Simulation summary

Ru2CoAl3 (P4/mmm) was studied in HSE06, where its volume of the conventional unit cell (6 atoms) equals 75.25 Å³.
Within r2SCAN+U, HfV2O5 (Cmcm) is found to have a volume of the conventional unit cell of 393.3 Å³, a number of formula units Z of 4 and a volume per atom of 12.29 Å³.
Within r2SCAN+rVV10, Na2In3GaBr6 (C2/m) is found to have a volume of the conventional unit cell of 741.6 Å³ and a number of atoms in the cell of 24.
Within GGA-PBEsol, CsSrBi (P4/nmm) is found to have a volume of the conventional unit cell of 289.9 Å³ and a number of atoms in the cell of 6.